First-principles data

Within r2SCAN+rVV10, SrAl2SnS6 (No. 15) is found to have an EFG Vzz (Sr) of 3.58 ×10²¹ V/m², an asymmetry parameter of the electric field gradient at Sr of 0.34, a magnitude of the Sr quadrupole coupling constant of 26.4 MHz, a highest nuclear quadrupole resonance frequency of strontium of 4.36 MHz, an EFG Vzz (Al) of 0.41 ×10²¹ V/m² and an asymmetry parameter of the electric field gradient at Al of 0.67.

C40H26K2O8 (No. 15) was studied in r2SCAN + spin-orbit coupling, where its SOC-induced valence-band spin splitting equals 0.00 meV, its spin-splitting parameter α of the valence band equals 0.00 eV Å, its conduction-band spin splitting Δc equals 0.00 meV and its conduction-band spin-splitting constant α equals 0.00 eV Å.

RhOF (No. 4) was studied in r2SCAN meta-GGA, where its atomic volume equals 12 A^3/atom.

Hf2MoAu (No. 123) was studied in r2SCAN meta-GGA (remark: metallic, and in good metals electrons carry most of the heat), where its K/G equals 3.02, its P-wave velocity VP equals 4.00 km s⁻¹, its S-wave velocity VS equals 1.92 km s⁻¹, its Debye velocity equals 2.16 km s⁻¹, its θD equals 242 K and its κ_min equals 0.62 W m⁻¹ K⁻¹.